Calculated properties

Mg₃ZnO₄ (Cmmm)
functional: GGA-PBEsol
unit cell volume: 151.0 Å³
number of formula units Z: 2